First-principles data

monoclinic K2S2O5 in #11 by DFT (r2SCAN) → ΔH_f -1.7 eV/atom [observed: formation enthalpy = -362.6 kcal/mol, or -1.747 eV/atom (298 K)]
rhombohedral Ga5Al2P3Sb4 in #160, biaxial ε_∥ = +2%, (0001) plane by MACE-MPA-0 (machine-learned potential) → strain energy per atom 7.610 meV/atom, average of the two in-plane principal stresses (tension taken as positive) 2.315 GPa